formula  symmetry  theory  result
orthorhombic Mg$_{2}$CdTeSe$_{2}$  #36  r²SCAN+rVV10  unit cell volume 691.9 Å³; number of atoms in the cell 24
trigonal BaAg$_{2}$S$_{2}$  #164  DFT (r2SCAN)  cell volume V (Z = 1) 120.5 Å³
rhombohedral Sr$_{3}$Ga$_{2}$O$_{6}$  #146  DFT (r2SCAN)  unit cell volume (hexagonal axes, 99 atoms) 1612 Å³
rhombohedral Ta$_{2}$WB$_{6}$  #166  N12  volume of the unit cell (hexagonal axes) 244.0 Å³; number of formula units Z 3; volume per atom 9.037 Å³
monoclinic Cd$_{2}$Zn$_{2}$S$_{3}$Se  #8  MACE-MPA-0 (machine-learned potential)  unit cell volume (16 atoms) 384.6 Å³; volume per atom 24.04 Å³
hexagonal TiNbSnC  #186  PET-MAD-S 1.6 (machine-learned potential)  cell volume (Z = 2) 123.1 Å³
cubic Pt$_{4}$InGa$_{3}$Ge$_{4}$  #215  hybrid DFT (HSE06)  volume of the unit cell 219.4 Å³; number of atoms in the cell 12
hexagonal V$_{2}$MoSe$_{6}$  #187  rev-vdW-DF2  cell volume V (9 atoms) 187.0 Å³
Sr12HgCo5Si12O42  P1  r²SCANh  unit cell volume (72 atoms) 1008 Å³
monoclinic IrRh$_{2}$Si$_{2}$  #12  DFT (PBEsol)  unit cell volume 138.0 Å³; number of atoms in the cell 10
MnNiSi  Pnma  MACE-MPA-0 (machine-learned potential)  volume of the unit cell 144.4 Å³; number of atoms in the cell 12
trigonal ScGe$_{2}$GaSe$_{5}$  #156  DFT (LDA)  cell volume V (9 atoms) 200.0 Å³
β-SrCN2  R-3m  DFT (PBEsol)  unit cell volume (hexagonal axes, Z = 3) 203.1 Å³
rhombohedral ordered HgSe$_{0.8}$Te$_{0.2}$  #166  PET-MAD-S 1.6 (machine-learned potential)  volume of the conventional unit cell (hexagonal axes, 30 atoms) 743.3 Å³
alpha-Sn  Fd-3m  DFT (PBE)  unit cell volume (8 atoms) 294.8 Å³; volume per atom 36.85 Å³
LiNbO3-type MgTiO3  R3c  N12  unit cell volume (hexagonal axes, 30 atoms) 299.4 Å³
monoclinic C$_{10}$H$_{4}$N$_{2}$S$_{2}$  #14  r²SCAN+D3(BJ)  cell volume V 438.3 Å³; number of formula units Z 2
tetragonal ordered Mg$_{0.5}$Zn$_{0.5}$S  #115  DFT (PBEsol)  unit cell volume (8 atoms) 166.6 Å³; volume per atom 20.82 Å³
SrCu(SO4)2  P-1  r²SCAN+U  cell volume V 141.2 Å³; number of atoms in the cell 12
tetragonal Y$_{2}$AsN  #123  vdW-DF3-opt2  cell volume V 78.54 Å³; number of formula units Z 1; volume per atom 19.64 Å³
cubic PbCl$_{2}$  #225  DFT (LDA)  cell volume 323.1 Å³; number of formula units Z 4
SnGeBi4Te8  C2/m  rev-vdW-DF2  cell volume V 933.0 Å³; number of formula units Z 2; volume per atom 33.32 Å³
tetragonal Ge$_{2}$ZrHfO$_{6}$  #123  SevenNet-l3i5 (machine-learned potential)  unit-cell volume 139.6 Å³; number of atoms in the cell 10; volume per atom 13.96 Å³
cubic Cr  #225  hybrid DFT (HSE06)  unit cell volume (4 atoms) 45.38 Å³; volume per atom 11.34 Å³
orthorhombic SbAsS$_{3}$  #62  r²SCAN+rVV10  unit-cell volume (Z = 4) 474.4 Å³; volume per atom 23.72 Å³
rhombohedral Ni$_{2}$AgSn$_{4}$  #166  r²SCAN+rVV10  unit cell volume (hexagonal axes, Z = 3) 410.4 Å³
RbNa2Cd3As3  P63/mcm  DFT (r2SCAN)  unit cell volume 499.5 Å³; number of atoms in the cell 18
monoclinic CuAgCdSiTe$_{4}$  #5  DFT (PBEsol)  conventional cell volume (16 atoms) 462.0 Å³
CaAg2Ge  R-3m  r²SCAN-L  unit cell volume (hexagonal axes) 259.4 Å³; number of atoms in the cell 12
V2Cr4C3N3  P3m1  hybrid DFT (HSE06)  unit cell volume (Z = 1) 96.67 Å³; volume per atom 8.056 Å³
trigonal Cd$_{3}$ZnSeTe$_{3}$  #156  DFT (r2SCAN)  unit cell volume 253.7 Å³; number of formula units Z 1; volume per atom 31.71 Å³
orthorhombic Zr$_{3}$Zn$_{3}$Al  #44  DFT (r2SCAN)  volume of the conventional unit cell (14 atoms) 255.9 Å³; volume per atom 18.28 Å³